First-principles data

At the SevenNet-l3i5 (machine-learned potential) level, Cs2CeIBr5 (space group Cm) shows a cell volume V of 779.9 Å³ and a number of formula units Z of 2. According to r2SCAN+rVV10, at 300 K with vibrations, rock-salt RbCl (space group Fm-3m) has a cell volume of 289.1 Å³ and a number of formula units Z of 4. At the GGA-PBEsol level, Zr2Si (space group #140) shows a unit cell volume of 225.9 Å³, a number of formula units Z of 4 and a volume per atom of 18.83 Å³. According to PET-OMat-S (machine-learned potential), FeNiLi2 (space group #99) has a volume of the conventional unit cell (4 atoms) of 53.17 Å³. At the PET-OMat-S (machine-learned potential) level, VAu4 (space group #12) shows a volume of the conventional unit cell (10 atoms) of 171.3 Å³. According to GGA-PBEsol, CoZn2 (space group #164) has a unit cell volume of 37.11 Å³ and a number of atoms in the cell of 3. According to rev-vdW-DF2, HfSnPtTe6 (space group #156) has a conventional cell volume (Z = 1) of 262.7 Å³. At the HSE06+D3 level, Tl2CaS4 (space group #166) shows a cell volume (hexagonal axes, 21 atoms) of 538.6 Å³. At the GGA-PBEsol level, RaAg2SiSe4 (space group I222) shows a cell volume (16 atoms) of 419.8 Å³. According to DFT-LDA, wurtzite CuCl (space group P63mc) has a unit-cell volume of 72.42 Å³, a number of atoms in the cell of 4 and a volume per atom of 18.10 Å³. According to r²SCAN, CsNaMn2As2 (space group #99) has a conventional cell volume of 161.3 Å³ and a number of atoms in the cell of 6. At the PET-MAD-S 1.6 (machine-learned potential) level, Ta6CN5 (space group #38) shows a unit-cell volume of 277.6 Å³ and a number of atoms in the cell of 24. At the r²SCAN level, CsPd3Bi5 (space group #183) shows a cell volume (Z = 1) of 283.2 Å³. At the GGA-PBEsol level, NiB (space group P63/mmc) shows a cell volume V of 32.56 Å³, a number of atoms in the cell of 4 and a volume per atom of 8.140 Å³. At the MACE-MPA-0+D3(BJ) (machine-learned potential) level, HfZrO4 (space group Pmmn) shows a unit cell volume (12 atoms) of 135.6 Å³. According to r2SCAN+rVV10, K5CaTaP4 (space group #9) has a cell volume V of 1304 Å³ and a number of formula units Z of 4. At the r2SCAN+D3(BJ) level, TaGa (space group #63) shows a volume of the unit cell (8 atoms) of 127.6 Å³. According to HSE, Sr4MgZnAl2In4 (space group #1) has a unit cell volume of 337.8 Å³ and a number of formula units Z of 1. According to r²SCAN, ScTaO4 (space group #15) has a unit cell volume (24 atoms) of 264.0 Å³ and a volume per atom of 11.00 Å³. According to SevenNet-0 (machine-learned potential), anhydrite (CaSO4) has a cell volume V (Z = 4) of 317.0 Å³. According to GGA-PBEsol, MgNbFe2 (space group #225) has a unit-cell volume of 211.1 Å³ and a number of formula units Z of 4. According to r2SCAN+rVV10, AgSn2Se3 (space group P-3m1) has a conventional cell volume (6 atoms) of 144.2 Å³. At the r2SCAN+rVV10 level, half-Heusler ZrNiSn shows a cell volume (Z = 4) of 226.3 Å³ and a volume per atom of 18.86 Å³. At the r²SCAN level, Ba2SrHg2 (space group #127) shows a unit cell volume (Z = 2) of 405.5 Å³. According to GGA-PBEsol, TaNbCo2Ge2 (space group #115) has a unit cell volume of 89.78 Å³ and a number of formula units Z of 1. According to r2SCAN+rVV10, CsAuSe3 (space group C2/c) has a conventional cell volume of 621.0 Å³ and a number of atoms in the cell of 20. At the GGA-PBE level, Sc2NiRh (space group #225) shows a unit cell volume of 263.4 Å³, a number of formula units Z of 4 and a volume per atom of 16.46 Å³. At the r²SCAN level, SrPtGe (space group Pnma) shows a unit cell volume of 258.7 Å³ and a number of atoms in the cell of 12. According to GGA-PBEsol, Mn2Pd3Cu (space group #123) has a conventional cell volume (6 atoms) of 81.60 Å³ and a volume per atom of 13.60 Å³. According to r2SCAN+rVV10, Cs2Gd2Sb2Se9 (space group #12) has a unit-cell volume of 3624 Å³ and a number of atoms in the cell of 120. At the r²SCAN level, RhIr (space group #12) shows a unit cell volume of 112.0 Å³, a number of formula units Z of 4 and a volume per atom of 14.00 Å³. At the r²SCAN level, MgTi4Pt5 (space group #123) shows a unit-cell volume of 154.0 Å³ and a number of formula units Z of 1.